- Ba1 Si1 Sr1 [F-43m]: HSE06 cell volume (Z = 4) 480.2 Å³
- Zr2Ge3 [Fdd2]: r2SCAN cell volume (40 atoms) 750.4 Å³
- LiS [P-1]: PET-OMat-S (machine-learned potential) cell volume 72.06 Å³, number of atoms in the cell 4
- N2 Sn1 Zn1 [R-3m]: PET-OMat-S (machine-learned potential) cell volume (hexagonal axes) 139.4 Å³, number of atoms in the cell 12